When Li3CuAgO4 (space group Cm) is calculated with PBEsol (remark: another spin order may be lower), the magnetic moment is 0.55 μB per formula unit. When MoGeO4 (space group P-421m) is calculated with HSE06 (remark: other calculations of this phase find no net moment), the magnetic moment is 2.00 μB per formula unit. When SmRhGe (space group No. 62) is calculated with PBE (remark: 4f moments left out), the magnetic moment is 0.00 μB per formula unit. When PtCoCu4Ni2 (space group No. 123) is calculated with PBE (remark: another spin order may be lower), the magnetic moment is 2.56 μB per formula unit. When IrInSn3 (space group P3121) is calculated with PBE, the magnetic moment is 0.00 μB per formula unit. We ran r²SCAN+rVV10 on PdICl (space group No. 156) and found that its magnetic moment is 0.00 μB per formula unit. We ran r2SCAN on Cu3Mo4Te8Br3 (space group No. 146) and found that its magnetic moment is 0.00 μB per formula unit. When LiFeAs (space group P4/nmm) is calculated with r2SCAN, the magnetic moment is 0.00 μB per formula unit. We ran LAK on Ta2Cr2TiC5 (space group I4/mmm) (remark: another spin order may be lower) and found that its magnetic moment is 4.96 μB per formula unit. When Zr3IrN (space group No. 63) is calculated with r2SCAN, the magnetic moment is 0.00 μB per formula unit. We ran PBE on Ca2Fe7AsP3 (space group No. 31) (remark: another spin order may be lower) and found that its magnetic moment is 7.64 μB per formula unit. When Y2Pb5Sn (space group No. 47) is calculated with r2SCAN, the magnetic moment is 0.00 μB per formula unit. We ran SCAN on AlHfNbO6 (space group No. 102) and found that its magnetic moment is 0.00 μB per formula unit. When FeCoNi2 (space group No. 216) is calculated with vdW-DF-C09, the magnetic moment is 5.46 μB per formula unit. We ran PBE on Ta6V4Au5 (space group P42/mnm) and found that its magnetic moment is 0.00 μB per formula unit. We ran r²SCAN+rVV10 on BPS3 (space group R-3) and found that its magnetic moment is 0.00 μB per formula unit. When BaSn2AsN (space group No. 1) is calculated with r2SCAN, the magnetic moment is 0.00 μB per formula unit. When V2CoNiGe2 (space group No. 115) is calculated with PBE (remark: another spin order may be lower), the magnetic moment is 0.92 μB per formula unit. When Rb4CaMn3F12 (space group No. 229) is calculated with r²SCAN+U, the magnetic moment is 0.00 μB per formula unit. We ran HSE06 on HfTiTa2O8 (space group No. 21) (remark: another spin order may be lower) and found that its magnetic moment is 0.88 μB per formula unit. We ran PBEsol+SOC on Co3N (space group No. 187) (remark: another spin order may be lower) and found that its magnetic moment is 3.55 μB per formula unit. When MnPTe3 (space group No. 148) is calculated with PBE (remark: other calculations of this phase find no net moment), the magnetic moment is 1.75 μB per formula unit. When orthorhombic SmTiO3 is calculated with r2SCAN (remark: 4f moments left out; the magnetic order is undecided), the magnetic moment is 1.0 μB per formula unit. When BaZn(BO3)F (space group No. 174) is calculated with r2SCAN, the magnetic moment is 0.00 μB per formula unit.